Sm3NiSi2 [Pnma] | DFT (r2SCAN) | electrons per atom (filled shells, Sm 5d): 2.1 | band centre from the Fermi level (filled shells, Sm 5d): -1.98 eV | electrons per atom (filled shells, Ni 3d): 8.8 | band centre from the Fermi level (filled shells, Ni 3d): -2.01 eV | electrons per atom (filled shells, Si 3p): 3.2 | band centre from the Fermi level (filled shells, Si 3p): -2.08 eV